DFT results

crystal & symmetry & case & method & ΔE$_f$ [eV/atom] & measured \\
\hline
tetragonal MgCs$_3$Br$_5$ & I4/mcm & - & r²SCAN+rVV10 & -2.0 & - \\
monoclinic ZrI$_2$Br & C2/m & - & r²SCAN & -1.2 & - \\
tetragonal lithium thiogermanate (Li$_4$GeS$_4$) & I$\bar{4}$ & - & r²SCAN & -1.2 & - \\
monoclinic NbGaPb$_2$O$_6$ & Cm & - & r²SCAN+rVV10 & -2.1 & - \\
321 phase Nb$_3$CAs$_2$ & - & - & GGA-PBE & -0.7 & - \\
hexagonal chromium(III) chloride (CrCl$_3$) & P6$_3$/mcm & - & r²SCAN & -1.5 & CrCl3 (hexagonal): formation enthalpy = -563.2 kJ/mol (298 K) \\
ReFeP & Pnma & - & r²SCAN+rVV10 & -0.3 & - \\
orthorhombic RuWB & Cmcm & spin polarisation off & r²SCAN & -0.1 & - \\
tetragonal Mn$_4$SiTe$_2$ & P4/nmm & - & r²SCAN+rVV10 & -0.4 & - \\
rhombohedral Al$_4$NiTbGe$_2$ & R$\bar{3}$m & - & r²SCAN & -0.6 & - \\
monoclinic SbCH$_3$Cl$_2$ & P2$_1$/m & - & r²SCAN+D4 & -0.5 & - \\
hexagonal NiCdO$_3$ & P6$_3$/mmc & - & r²SCAN+U & -0.8 & - \\